With DFT-r2SCAN, we obtain for Ca₂SnO₄ (dicalcium stannate) (Imma) a highest phonon frequency of 679 cm-1, a highest longitudinal phonon frequency at gamma of 679 cm-1, a mean phonon frequency of 331 cm-1, a Debye temperature of the mean phonon frequency of 636 K, a widest phonon gap of 0 cm-1 and a zero point energy of 61.6 meV/atom.